According to r2SCAN+rVV10 with HSE06 band edges, S vacancy in RbKS (Pnma) (remark: further charges may be stable) has a unpaired electrons (charge +2) of 0.00, a unpaired electrons (charge +1) of 1 and a unpaired electrons (charge 0) of 0.00.
At the r2SCAN with HSE06 band edges level, substitutional Be on the B site (Be_B) in Ba8Al10O5(BO3)12 (P-1) (on the 2i (0.32, 0.15, 0.09) site) (remark: further charges may be stable) shows a unpaired electrons (charge 0) of 1 and a unpaired electrons (charge -1) of 0.00.
According to r2SCAN with HSE06 band edges, Ge vacancy in Zn2GeSiN4 (P21) has a unpaired electrons (charge -4) of 0.00.
According to r2SCAN with HSE06 band edges, interstitial La (La_i) in LaRhO3 (Pnma) (remark: further charges may be stable) has a unpaired electrons (charge +3) of 0.00 and a unpaired electrons (charge +2) of 1.
At the r2SCAN with HSE06 band edges level, substitutional Ag on the Ta site (Ag_Ta) in B-Ta2O5 (remark: further charges may be stable) shows a unpaired electrons (charge +3) of 1, a unpaired electrons (charge 0) of 0.00, a unpaired electrons (charge -1) of 1, a unpaired electrons (charge -3) of 1 and a unpaired electrons (charge -4) of 0.00.
At the r2SCAN with HSE06 band edges level, substitutional Rh on the Zr site (Rh_Zr) in tetragonal ZrO2 (remark: further charges may be stable) shows a unpaired electrons (charge +1) of 2, a unpaired electrons (charge 0) of 1, a unpaired electrons (charge -1) of 0.00 and a unpaired electrons (charge -3) of 0.00.
At the r2SCAN with HSE06 band edges level, substitutional N on the O site (N_O) in TiSnO4 (Cm) (on the 2a site, fractional coordinates 0.79, 0, 0.45) shows a unpaired electrons (charge +3) of 0.00, a unpaired electrons (charge +1) of 0.00, a unpaired electrons (charge 0) of 1 and a unpaired electrons (charge -1) of 0.00.
According to r2SCAN with HSE06 band edges, substitutional Mg on the Sc site (Mg_Sc) in ScIn(BO3)2 (R-3) (remark: further charges may be stable) has a unpaired electrons (charge 0) of 1 and a unpaired electrons (charge -1) of 0.00.
According to r2SCAN with HSE06 band edges, a Ga-site vacancy (V_Ga) in ZnGa2GeN4 (I-42m) has a unpaired electrons (charge -3) of 0.00.
According to r2SCAN with HSE06 band edges, substitutional N on the O site (N_O) in Ba2InGaO5 (Imma) (crystallographic site 4c, frac. coords. [0.25, 0.25, 0.25]) has a unpaired electrons (charge 0) of 1 and a unpaired electrons (charge -1) of 0.00.
At the r2SCAN with HSE06 band edges level, interstitial O in Zr3SiO8 (I-42m) shows a unpaired electrons (charge +1) of 1, a unpaired electrons (charge 0) of 0.00 and a unpaired electrons (charge -2) of 0.00.
According to r2SCAN with HSE06 band edges, substitutional F on the O site (F_O) in orthorhombic BaCO3 (Pnma) (8d site (0.08, 0.04, 0.82)) has a unpaired electrons (charge +1) of 0.00, a unpaired electrons (charge 0) of 1 and a unpaired electrons (charge -1) of 0.00.
According to r2SCAN+rVV10 with HSE06 band edges, a S-site vacancy (V_S) in GeS2 (P4_2/nmc) has a unpaired electrons (charge 0) of 0.00 and a unpaired electrons (charge -1) of 1.
At the r2SCAN with HSE06 band edges level, the Co interstitial (Co_i) in monoclinic Ga2O3 (remark: further charges may be stable) shows a unpaired electrons (charge +4) of 1, a unpaired electrons (charge +3) of 4, a unpaired electrons (charge +2) of 3, a unpaired electrons (charge +1) of 2 and a unpaired electrons (charge 0) of 1.
According to r2SCAN with HSE06 band edges, C on N's site in NaPO3NH3 (P63) has a unpaired electrons (charge +1) of 0.00, a unpaired electrons (charge 0) of 1 and a unpaired electrons (charge -1) of 0.00.
At the r2SCAN+rVV10 with HSE06 band edges level, a W-site vacancy (V_W) in W2MoSe2S4 (P-6m2) (remark: further charges may be stable) shows a unpaired electrons (charge -3) of 1.